Computed values

NaLuO2 (I41/amd) | PBE | unit-cell volume: 203.4 Å³ | number of formula units Z: 4